Formula & Space group & Functional & Remark & Magnetic moment per formula unit [μB] \\
\hline
ZrNbB$_2$ & Amm2 & r2SCAN+rVV10 & - & 0.00 \\
LuAl31Sb16P16 & C2 & HSEsol & - & 0.00 \\
KLaEuF6 & P-6 & r2SCAN & the magnetic order is undecided & 7.00 \\
MnCoGe$_4$ & I4/m & r2SCAN & - & 0.92 \\